crystal	space group	method	result
Pb2ZrO2Se2	I4/mmm	PET-OMAD-S (machine-learned potential)	volume of the conventional unit cell (14 atoms) 279.4 Å³
ScInN2	I41/amd	PET-MAD-S 1.6 (machine-learned potential)	volume of the unit cell 191.1 Å³; number of formula units Z 4
monoclinic La₂YTiO₆	P2₁/c	r²SCAN	volume of the unit cell (20 atoms) 277.0 Å³
cubic KHgI₃	Pm3̄m	GGA-PBEsol	unit-cell volume 205.0 Å³; number of formula units Z 1; volume per atom 41.00 Å³